Calculated properties

DFT-PBEsol run on cubic Pd3Si (Pm-3m, cubic) finished: volume of the unit cell (4 atoms) = 55.90 Å³
DFT-r2SCAN run on Th2Pt2Sn (P4/mbm) finished: volume of the unit cell (Z = 2) = 240.9 Å³, volume per atom = 24.09 Å³
DFT-r2SCAN run on LaPtSn (F-43m) finished: volume of the unit cell (Z = 4) = 323.5 Å³
PET-OMat-S (machine-learned potential) run on monoclinic ordered Zn0.25Cd0.75S (Pm, monoclinic) finished: volume of the unit cell (8 atoms) = 196.6 Å³
DFT-PBEsol run on orthorhombic Nb2TaC3 (Immm, orthorhombic) finished: volume of the unit cell (Z = 2) = 132.0 Å³
DFT-r2SCAN run on trigonal Hg3SeTe2 (P3m1, trigonal) finished: volume of the unit cell (6 atoms) = 200.9 Å³
SCAN+rVV10 run on hexagonal AlPdLa (P-6m2, hexagonal) finished: volume of the unit cell = 69.38 Å³, number of formula units Z = 1
DFT-r2SCAN run on cubic Ta4ZrHf (F-43m, cubic) finished: volume of the unit cell = 480.1 Å³, number of formula units Z = 4